DFT results

At the r²SCAN+rVV10 level, Mn1 Ta1 V2 (Immm) shows a volume of the unit cell (8 atoms) of 108.8 Å³.
At the LDA level, MgHg3STe3 (R3m) shows a volume of the unit cell (hexagonal axes, 24 atoms) of 756.0 Å³.
According to PET-OMat-S (machine-learned potential), Zr2Ti3N5 (Immm) has a volume of the unit cell (20 atoms) of 213.8 Å³ and a volume per atom of 10.69 Å³.
According to r2SCAN, B2 Ca1 Fe1 Ru1 (I4̄m2) has a volume of the unit cell of 143.6 Å³ and a number of formula units Z of 2.
At the r2SCAN level, Cu1 Na3 O2 (Ibam) shows a volume of the unit cell (24 atoms) of 322.6 Å³ and a volume per atom of 13.44 Å³.
At the PBE level, Ga1 K8 Nb1 O8 (C2/m) shows a volume of the unit cell of 758.2 Å³ and a number of formula units Z of 2.
At the r2SCAN level, Ag3 Bi1 S4 (I4̄2m) shows a volume of the unit cell of 399.0 Å³ and a number of atoms in the cell of 16.
According to PBEsol, KZnF3 (P63/mmc) has a volume of the unit cell (30 atoms) of 414.6 Å³ and a volume per atom of 13.82 Å³.
At the HSE06 level, Hg3 I4 Te1 (P1) shows a volume of the unit cell of 342.4 Å³, a number of formula units Z of 1 and a volume per atom of 42.80 Å³.
At the PBEsol level, Sb1 Sc3 Se2 (C2/c) shows a volume of the unit cell (Z = 4) of 509.0 Å³.
At the HSE06 level, SrPbMo2O8 (I-4) shows a volume of the unit cell of 359.5 Å³ and a number of formula units Z of 2.
According to r²SCAN+U, F6 Li1 Ni2 (P312) has a volume of the unit cell of 97.11 Å³, a number of formula units Z of 1 and a volume per atom of 10.79 Å³.
According to r2SCAN, Cu1 Ni1 Zn1 (Cmmm) has a volume of the unit cell of 138.6 Å³ and a number of atoms in the cell of 12.
According to LDA, Al3 As1 Sb2 (P6₃mc) has a volume of the unit cell of 316.0 Å³ and a number of atoms in the cell of 12.
According to MACE-MPA-0 (machine-learned potential), Al2 N1 P1 (R3m) has a volume of the unit cell (hexagonal axes) of 181.9 Å³ and a number of atoms in the cell of 12.
At the r²SCAN+rVV10 level, C1 Cl1 Lu1 (C2/m) shows a volume of the unit cell of 220.1 Å³ and a number of atoms in the cell of 12.
According to PBEsol, Fe1 O6 Sc1 Ti2 (R3) has a volume of the unit cell (hexagonal axes, Z = 3) of 314.6 Å³.
According to PET-MAD-S 1.6+D3(BJ) (machine-learned potential), Rn (P6₃/mmc) has a volume of the unit cell (2 atoms) of 132.8 Å³.
At the r2SCAN level, Ir3 Li2 N3 Na3 (P6̄2m) shows a volume of the unit cell of 175.9 Å³ and a number of formula units Z of 1.
According to r2SCAN, Pd5 Pt2 (C2/m) has a volume of the unit cell of 210.6 Å³ and a number of atoms in the cell of 14.
At the LDA level, Hf1 O4 Ti1 (I4₁/a) shows a volume of the unit cell of 244.5 Å³, a number of formula units Z of 4 and a volume per atom of 10.19 Å³.
According to r²SCAN+rVV10, Ra7BaPd2Te2 (P-3m1) has a volume of the unit cell of 630.4 Å³ and a number of atoms in the cell of 12.
According to rev-vdW-DF2, W4TeS7 (R3m) has a volume of the unit cell (hexagonal axes) of 691.3 Å³, a number of formula units Z of 3 and a volume per atom of 19.20 Å³.
At the r2SCAN level, Hf2 Ir1 O8 V1 (Cmm2) shows a volume of the unit cell (Z = 2) of 272.1 Å³.